Sr8Hf7VN16 [#12]; r2SCANh; unit-cell volume (64 atoms): 896.0 Å³
Ta4PtSi [#125]; DFT-PBE; unit-cell volume (Z = 2): 205.2 Å³
Cu6PbWTe8 [#216]; DFT-PBEsol; unit-cell volume (Z = 4): 1709 Å³
LiAuS2 [#1]; DFT-PBE; unit-cell volume (16 atoms): 325.0 Å³